With HSE06, we obtain for Y<sub>2</sub>CuGe<sub>4</sub>O<sub>12</sub> in P-1 a theoretical band gap of 4.30 eV.
Calculations on Ta2CuGa3 in P63/mmc with r²SCAN yield a mean Bader basin volume (Ta) of 16.6 Å³, a mean Bader basin volume (Cu) of 12.8 Å³ and a mean Bader basin volume (Ga) of 13.9 Å³.
With r²SCAN, we obtain for Ni3Au on amorphous Al2O3 (remark: a learned potential made the glass; this method failed a lab check: effective work function on HfO₂) an effective work function of 4.53 eV.
Calculations on caesium tetrabromozincate in Pnma with r²SCAN+rVV10 yield a hole mass (along b) of 0.53 m_e, a hole mass (along c) of 8.7 m_e and a hole mass (along a) of 8.7 m_e.
Calculations on PtHfMoS<sub>6</sub> in P3m1 with SCAN (remark: doubtful: it includes the strain energy of another functional's geometry) yield a formation energy of -0.95 eV per atom.
With r²SCAN+rVV10, we obtain for neutral interstitial oxygen (O<sub>i</sub>) in MoIr<sub>2</sub>Al<sub>8</sub> in Immm (44-site supercell, all Δμ = 0 relative to the elemental phases) a formation energy of -3.10 eV.
Calculations on Lu<sub>4</sub>PAsBiSb in P2/m (with the lattice vectors of Sc<sub>4</sub>PAsBiSb) with PBEsol yield a lowest optical phonon at the zone centre (negative if imaginary) of 60.93 cm⁻¹.
Calculations on AgInS<sub>2</sub>(101) on a tetragonal BaTiO<sub>3</sub>(110) substrate, fit 2 with r²SCAN+rVV10 yield a work of separation of 0.821 J/m², a shortest distance across of 2.13 Å and an interface dipole of 1.43 eV.
With r²SCAN, we obtain for Ag<sub>6</sub>GeF<sub>12</sub> in R-3 a plasma frequency of 0.58 eV, a rms Fermi velocity of 0.68 ×10⁵ m/s, a resistivity times mean free path of 105 ×10⁻¹⁶ Ω m², a lowest plasma frequency of 0.31 eV, a highest plasma frequency of 0.68 eV and a resistivity times mean free path along best axis of 78.1 ×10⁻¹⁶ Ω m².
With LDA, we obtain for substitutional antimony on the manganese site (SbMn) (site 2 of 2) in MnBi<sub>2</sub>S<sub>4</sub> in P-1 (1 in every 4 substituted) (remark: not the ground state; doubtful: the moment doesn't fit the electron count, so bands are partly filled on this k-mesh) a net spin moment of the cell of 14.83 μB and a largest spin moment on one atom of 4.639 μB.
With r²SCAN, we obtain for Ru-99 Moessbauer spectrometry of Ti<sub>6</sub>FeRu in I4/mmm an isomer shift against Ru metal (Ru) of 0.21 mm/s, a quadrupole coupling (Ru) of -0.09 mm/s, a field gradient Vzz (Ru) of -1.21 ×10²¹ V/m² and a field gradient's asymmetry (Ru) of 0.16.
With r²SCAN+rVV10 with HSE06 band edges, we obtain for F-43m GaAs(110) on Pnma ScAlO3(100) a valence offset (film less substrate) of 3.44 eV and a conduction offset (film less substrate) of -1.79 eV.